DFT results

Task: estimate the DFT (r2SCAN) result for ScMnCu4In2 in P4/mmm.
Answer: C11 197 GPa, C12 33.9 GPa, C13 93.1 GPa, C33 137 GPa, C44 80.8 GPa and C66 21.1 GPa